Simulation summary

[HSE06] monoclinic CsNiPaS₃ (P2₁/m): maximum absolute local magnetic moment on Ni (atomic-sphere integration) = 0.90 μB, maximum absolute local magnetic moment on Pa (atomic-sphere integration) = 0.78 μB